Computed values

Task: estimate the r²SCAN result for Y3Pt4Ga2 [C2/m, no. 12].
Answer: Drude plasma energy ħΩ_p 3.83 eV, Fermi velocity vF (rms) 4.12 ×10⁵ m/s, ρλ 15.4 ×10⁻¹⁶ Ω m², smallest principal plasma frequency 2.82 eV, largest intraband plasma frequency 5.05 eV and electrical resistivity times electron mean free path (ρ·λ) for transport along the best axis 9.50 ×10⁻¹⁶ Ω m²

Q: What does r²SCAN give for BaSrPtAg [F-43m, no. 216]?
A: The Drude plasma energy ħΩ_p is 4.24 eV, the Fermi velocity vF (rms) is 5.85 ×10⁵ m/s and the ρλ is 17.0 ×10⁻¹⁶ Ω m².

Task: estimate the r2SCAN+rVV10 result for La4Ir2Te [R-3m, no. 166].
Answer: Drude plasma energy ħΩ_p 1.47 eV, Fermi velocity vF (rms) 2.51 ×10⁵ m/s, ρλ 62.6 ×10⁻¹⁶ Ω m², smallest principal plasma frequency 1.12 eV, largest intraband plasma frequency 1.62 eV and electrical resistivity times electron mean free path (ρ·λ) for transport along the best axis 52.2 ×10⁻¹⁶ Ω m²

Q: What does r²SCAN give for V2RuB2 [P4/mbm, no. 127]?
A: The Drude plasma energy ħΩ_p is 3.88 eV, the Fermi velocity vF (rms) is 2.94 ×10⁵ m/s, the ρλ is 10.6 ×10⁻¹⁶ Ω m², the smallest principal plasma frequency is 3.87 eV, the largest intraband plasma frequency is 3.88 eV and the electrical resistivity times electron mean free path (ρ·λ) for transport along the best axis is 10.4 ×10⁻¹⁶ Ω m².

Q: What does r²SCAN give for Y2RuPd [P4/mmm, no. 123]?
A: The Drude plasma energy ħΩ_p is 3.65 eV, the Fermi velocity vF (rms) is 5.34 ×10⁵ m/s, the ρλ is 21.5 ×10⁻¹⁶ Ω m², the smallest principal plasma frequency is 2.60 eV, the largest intraband plasma frequency is 5.14 eV and the electrical resistivity times electron mean free path (ρ·λ) for transport along the best axis is 10.8 ×10⁻¹⁶ Ω m².

Q: What does r²SCAN give for Tb3Ir3Ga8 [Immm, no. 71]?
A: The Drude plasma energy ħΩ_p is 2.88 eV, the Fermi velocity vF (rms) is 3.60 ×10⁵ m/s, the ρλ is 23.4 ×10⁻¹⁶ Ω m², the smallest principal plasma frequency is 2.14 eV, the largest intraband plasma frequency is 3.24 eV and the electrical resistivity times electron mean free path (ρ·λ) for transport along the best axis is 19.7 ×10⁻¹⁶ Ω m².

Q: What does r²SCAN give for Sc2Pd4Al3 [Cmce, no. 64]?
A: The Drude plasma energy ħΩ_p is 3.23 eV, the Fermi velocity vF (rms) is 3.69 ×10⁵ m/s, the ρλ is 19.2 ×10⁻¹⁶ Ω m², the smallest principal plasma frequency is 2.99 eV, the largest intraband plasma frequency is 3.37 eV and the electrical resistivity times electron mean free path (ρ·λ) for transport along the best axis is 18.0 ×10⁻¹⁶ Ω m².

Q: What does r²SCAN give for Mg6Ag10Ga [P-31m, no. 162]?
A: The Drude plasma energy ħΩ_p is 6.55 eV, the Fermi velocity vF (rms) is 9.81 ×10⁵ m/s, the ρλ is 11.9 ×10⁻¹⁶ Ω m², the smallest principal plasma frequency is 6.52 eV, the largest intraband plasma frequency is 6.56 eV and the electrical resistivity times electron mean free path (ρ·λ) for transport along the best axis is 11.8 ×10⁻¹⁶ Ω m².

Q: What does r2SCAN+rVV10 give for CdPaI2F6 [Cmmm]?
A: The Drude plasma energy ħΩ_p is 3.11 eV, the Fermi velocity vF (rms) is 13.8 ×10⁵ m/s, the ρλ is 69.9 ×10⁻¹⁶ Ω m², the smallest principal plasma frequency is 0.01 eV, the largest intraband plasma frequency is 5.39 eV and the electrical resistivity times electron mean free path (ρ·λ) for transport along the best axis is 23.3 ×10⁻¹⁶ Ω m².

Q: What does r2SCAN+U give for Ruddlesden-Popper Sr3Fe2O7?
A: The Drude plasma energy ħΩ_p is 2.32 eV, the Fermi velocity vF (rms) is 5.68 ×10⁵ m/s, the ρλ is 57.9 ×10⁻¹⁶ Ω m², the smallest principal plasma frequency is 0.67 eV, the largest intraband plasma frequency is 2.81 eV and the electrical resistivity times electron mean free path (ρ·λ) for transport along the best axis is 40.6 ×10⁻¹⁶ Ω m².

Task: estimate the r²SCAN result for TbCoSi2 [Cmcm, no. 63].
Answer: Drude plasma energy ħΩ_p 4.63 eV, Fermi velocity vF (rms) 5.52 ×10⁵ m/s, ρλ 13.0 ×10⁻¹⁶ Ω m², smallest principal plasma frequency 2.69 eV, largest intraband plasma frequency 5.72 eV and electrical resistivity times electron mean free path (ρ·λ) for transport along the best axis 8.75 ×10⁻¹⁶ Ω m²

Task: estimate the r²SCAN result for Hf2RhGa3 [Cm, no. 8].
Answer: Drude plasma energy ħΩ_p 3.53 eV, Fermi velocity vF (rms) 4.28 ×10⁵ m/s, ρλ 18.0 ×10⁻¹⁶ Ω m², smallest principal plasma frequency 3.15 eV, largest intraband plasma frequency 4.11 eV and electrical resistivity times electron mean free path (ρ·λ) for transport along the best axis 13.9 ×10⁻¹⁶ Ω m²

Task: estimate the r²SCAN result for La8Sn5As [I-4, no. 82].
Answer: Drude plasma energy ħΩ_p 1.25 eV, Fermi velocity vF (rms) 1.43 ×10⁵ m/s, ρλ 49.8 ×10⁻¹⁶ Ω m², smallest principal plasma frequency 0.99 eV, largest intraband plasma frequency 1.37 eV and electrical resistivity times electron mean free path (ρ·λ) for transport along the best axis 42.9 ×10⁻¹⁶ Ω m²

Task: estimate the r²SCAN result for La3Pt8Zn [R3m, no. 160].
Answer: Drude plasma energy ħΩ_p 3.11 eV, Fermi velocity vF (rms) 4.20 ×10⁵ m/s, ρλ 22.4 ×10⁻¹⁶ Ω m², smallest principal plasma frequency 2.96 eV, largest intraband plasma frequency 3.18 eV and electrical resistivity times electron mean free path (ρ·λ) for transport along the best axis 20.9 ×10⁻¹⁶ Ω m²

Q: What does r²SCAN give for Mg3Zr12Ti [P4/mmm, no. 123]?
A: The Drude plasma energy ħΩ_p is 2.43 eV, the Fermi velocity vF (rms) is 2.15 ×10⁵ m/s, the ρλ is 19.3 ×10⁻¹⁶ Ω m², the smallest principal plasma frequency is 2.07 eV, the largest intraband plasma frequency is 2.59 eV and the electrical resistivity times electron mean free path (ρ·λ) for transport along the best axis is 16.6 ×10⁻¹⁶ Ω m².

Task: estimate the r²SCAN result for Sr2Pd12Ga7 [P-6, no. 174].
Answer: Drude plasma energy ħΩ_p 2.72 eV, Fermi velocity vF (rms) 3.85 ×10⁵ m/s, ρλ 27.2 ×10⁻¹⁶ Ω m², smallest principal plasma frequency 2.57 eV, largest intraband plasma frequency 2.99 eV and electrical resistivity times electron mean free path (ρ·λ) for transport along the best axis 23.6 ×10⁻¹⁶ Ω m²